First-principles data

We ran DFT-r2SCAN on hexagonal Zr₄InN₃ [P6₃/mmc, hexagonal] and found that its surface energy of the lowest termination of the easiest face is 1.33 J/m² and its work function of the lowest termination of the easiest face is 3.97 eV.